First-principles data

r2SCAN + spin-orbit coupling gives tetragonal NiCoScP₂ (I4̄m2) a Ni orbital magnetic moment (spin quantization axis along a) of 0.007 μB. r2SCAN + spin-orbit coupling gives rhombohedral Al₄Ir₂Fe (R3̄m) an orbital magnetic moment of iron with spins along c of 0.097 μB, an orbital magnetic moment of iridium with spins along c of 0.020 μB and a Fe orbital magnetic moment (spin quantization axis along a) of 0.078 μB. r2SCAN + spin-orbit coupling gives cubic Cr₄AlZnS₈ (F4̄3m) a Cr orbital magnetic moment (spin quantization axis along a) of -0.019 μB. r2SCAN + spin-orbit coupling predicts that ZrMnNiSi2 (I-4m2) has a m_orb(Ni) for M ∥ b of 0.004 μB. r2SCAN + spin-orbit coupling predicts that FeNiPt4Ga2 (P4/mmm) has an orbital magnetic moment of nickel with spins along c of 0.020 μB, an orbital magnetic moment of platinum with spins along c of 0.009 μB and a Pt orbital magnetic moment (spin quantization axis along a) of 0.012 μB. r2SCAN + spin-orbit coupling predicts that cubic ZnCoSc₂ (Fm3̄m) has a Sc orbital magnetic moment (spin quantization axis along a) of -0.004 μB and a Co orbital magnetic moment (spin quantization axis along a) of 0.052 μB. r2SCAN + spin-orbit coupling predicts that Fe6NiP4 (P-6m2) has an orbital magnetic moment of nickel with spins along c of 0.006 μB. r2SCAN + spin-orbit coupling gives orthorhombic Fe₂ZrCP (Cmcm) a m_orb(Fe) for M ∥ b of 0.047 μB. r2SCAN + spin-orbit coupling predicts that tetragonal PdRhCo (I4mm) has an orbital magnetic moment of cobalt with spins along c of 0.083 μB and a Co orbital magnetic moment (spin quantization axis along a) of 0.079 μB. r2SCAN + spin-orbit coupling predicts that CrRh2Ir (Ama2) has an orbital magnetic moment of chromium with spins along c of 0.034 μB. r2SCAN + spin-orbit coupling gives rhombohedral VCa₃Cl₈ (R3̄m) a V orbital magnetic moment (spin quantization axis along [110]) of -0.024 μB. r2SCAN + spin-orbit coupling gives MnCoRuAl (F-43m) a Ru orbital magnetic moment (spin quantization axis along [1 1̄ 1]) of -0.021 μB and a Ru orbital magnetic moment (spin quantization axis along [110]) of -0.001 μB. r2SCAN + spin-orbit coupling gives Na2Mn(CO3)(PO4) (P21/m) a local orbital moment on Mn with [1 0 −0.30] as the spin quantisation axis of -0.022 μB. r2SCAN + spin-orbit coupling predicts that tetragonal CuCoZr₆ (I4/mmm) has an orbital magnetic moment of cobalt with spins along c of 0.056 μB and a Co orbital magnetic moment (spin quantization axis along a) of 0.057 μB. r2SCAN + spin-orbit coupling predicts that β-ZnNi (Pm3̄m) has a Ni orbital magnetic moment (spin quantization axis along a) of 0.015 μB. r2SCAN + spin-orbit coupling predicts that Co3CdN (Pm-3m) has a Co orbital magnetic moment (spin quantization axis along a) of 0.042 μB and a N orbital magnetic moment (spin quantization axis along a) of 0.003 μB. r2SCAN + spin-orbit coupling gives hexagonal IrMnGe (P6̄2m) a Mn orbital magnetic moment (spin quantization axis along a) of 0.037 μB. r2SCAN + spin-orbit coupling gives tetragonal Pt₁₂CrTi₃ (P4/mmm) an orbital magnetic moment of chromium with spins along c of 0.053 μB. r2SCAN + spin-orbit coupling predicts that tetragonal HgCuCs₂Cl₆ (I4/mmm) has an orbital magnetic moment of copper with spins along c of 0.069 μB and a m_orb(Cu) for M ∥ b of 0.023 μB. r2SCAN + spin-orbit coupling gives Rh2ZrIn (Fm-3m) a Rh orbital magnetic moment (spin quantization axis along a) of 0.007 μB. r2SCAN + spin-orbit coupling gives LaCo2SbN (Cmcm) a m_orb(Co) for M ∥ b of 0.059 μB, a m_orb(N) for M ∥ b of -0.004 μB, an orbital magnetic moment of cobalt with spins along c of 0.067 μB and an orbital magnetic moment of nitrogen with spins along c of 0.002 μB. r2SCAN + spin-orbit coupling predicts that colquiriite-type CrCaLiF₆ has an orbital magnetic moment of chromium with spins along c of -0.026 μB and a Cr orbital magnetic moment (spin quantization axis along [1 1̄ 0]) of -0.026 μB. r2SCAN + spin-orbit coupling predicts that tetragonal Mn₂HfGe₂ (I4/mmm) has an orbital magnetic moment of hafnium with spins along c of 0.005 μB. r2SCAN + spin-orbit coupling gives Zr2Co2Ga (C2/c) a m_orb(Zr) for M ∥ b of -0.001 μB and a m_orb(Co) for M ∥ b of 0.046 μB.